Computed values

Within HSE06 hybrid DFT, magnesium replacing hafnium paired with titanium replacing hafnium in baddeleyite-type HfO2 (remark: the host may rearrange around Mg_Hf(+2)) is found to have a binding energy Eb for Fermi level at the host's own trapped hole's level (isolated defects minus complex) of -0.37 eV.